Simulation summary

We ran PET-OMAD-S (machine-learned potential) on TaWTiC3 (R3) and found that its cell volume (hexagonal axes) is 191.5 Å³ and its number of formula units Z is 3.
We ran DFT (LDA) on CsNa2TlCl4 (P2/m) and found that its unit-cell volume is 213.1 Å³ and its number of formula units Z is 1.
We ran DFT-PBEsol on Hf2PtAl3 (Cmmm) and found that its unit cell volume (Z = 2) is 203.2 Å³.
We ran DFT-HSE06 on HfO2 (P4/nmm) and found that its unit-cell volume (Z = 2) is 61.44 Å³ and its volume per atom is 10.24 Å³.
When ordered Cd0.25Zn0.75O (Pm) is calculated with MACE-MPA-0 (machine-learned potential), the conventional cell volume (8 atoms) is 107.6 Å³.
When SrCu2CoOSe2 (C2) is calculated with DFT-r2SCAN, the unit-cell volume (28 atoms) is 479.1 Å³ and the volume per atom is 17.11 Å³.
We ran vdW-DF-C09 on Li7TaO6 (R3) and found that its cell volume (hexagonal axes, Z = 3) is 395.4 Å³.
When Pd2Ge (P63/mmc) is calculated with PET-OMat-S (machine-learned potential), the unit cell volume is 91.97 Å³, the number of formula units Z is 2 and the volume per atom is 15.33 Å³.
When Sn5Te4 (I4/m) is calculated with r²SCAN+rVV10, the unit-cell volume is 569.2 Å³ and the number of atoms in the cell is 18.
When La2CoGa (R3m) is calculated with DFT-r2SCAN, the unit cell volume (hexagonal axes) is 297.5 Å³ and the number of formula units Z is 3.
When ordered As0.5P1.5Ga0.5Al0.5 (P3m1) is calculated with DFT-PBEsol, the unit cell volume (6 atoms) is 130.1 Å³.
We ran DFT-r2SCAN on EuZn2P2 (P-3m1) and found that its cell volume V (Z = 1) is 98.35 Å³.
We ran DFT-HSE06 on ordered W0.875Mo0.125Te2 (Pm) and found that its cell volume V is 691.2 Å³, its number of atoms in the cell is 24 and its volume per atom is 28.80 Å³.
When InPCl6 (P312) is calculated with HSE06+D3, the conventional cell volume (8 atoms) is 210.4 Å³ and the volume per atom is 26.30 Å³.
When In4P2BiSb (Cm) is calculated with DFT-PBEsol, the unit cell volume (16 atoms) is 489.2 Å³.
We ran DFT-PBEsol on ScV3B8 (P6/mmm) and found that its unit cell volume is 97.52 Å³ and its number of atoms in the cell is 12.
We ran DFT-PBEsol on YCuOTe (P4/nmm) and found that its unit-cell volume (8 atoms) is 143.8 Å³.
We ran DFT-r2SCAN on Cr2Mn4Ga3N3 (C2/c) and found that its unit cell volume (Z = 4) is 577.0 Å³.
When Zr4C3 (C2/c) is calculated with DFT-r2SCAN, the unit cell volume is 420.6 Å³ and the number of formula units Z is 4.
When ScTiCu4Al2 (I4_1/amd) is calculated with MACE-MPA-0 (machine-learned potential), the cell volume V (32 atoms) is 458.1 Å³.
When D022 Pd3Ta is calculated with DFT-r2SCAN, the cell volume V is 121.4 Å³ and the number of formula units Z is 2.
We ran r²SCAN+rVV10 on CaGa2Te4 (Cccm) and found that its cell volume (Z = 4) is 870.8 Å³.
When V5Sb4 (I4/m) is calculated with DFT-r2SCAN, the unit cell volume is 369.0 Å³, the number of atoms in the cell is 18 and the volume per atom is 20.50 Å³.
When La3GaO (P4/mmm) is calculated with DFT-r2SCAN, the volume of the unit cell (Z = 1) is 122.0 Å³.
When Ru (R-3m) is calculated with rev-vdW-DF2, the unit cell volume (hexagonal axes, 9 atoms) is 123.0 Å³.
We ran DFT-r2SCAN on Mg2AsBr (I-42d) and found that its volume of the unit cell is 454.7 Å³ and its number of atoms in the cell is 16.
When Ca2NiAu (Pmmn) is calculated with DFT-r2SCAN, the unit cell volume (8 atoms) is 187.8 Å³.
We ran MACE-MPA-0 (machine-learned potential) on MoIr2B4 (Immm) (remark: doubtful: it relaxed to a cell whose proportions differ from the given one's by over 8%) and found that its cell volume is 135.6 Å³, its number of formula units Z is 2 and its volume per atom is 9.687 Å³.
When KNa4I5 (Immm) is calculated with PET-OMat-S (machine-learned potential), the cell volume V is 744.0 Å³ and the number of formula units Z is 2.
When TaNbO4 (Cmmm) is calculated with DFT (LDA), the cell volume is 139.6 Å³ and the number of formula units Z is 2.
When V7Co (Im-3m) is calculated with DFT-PBEsol, the volume of the unit cell is 198.6 Å³, the number of formula units Z is 2 and the volume per atom is 12.41 Å³.
We ran DFT-r2SCAN on Na4Cu2Hg2S5 (Fmm2) and found that its volume of the unit cell (Z = 4) is 1100 Å³.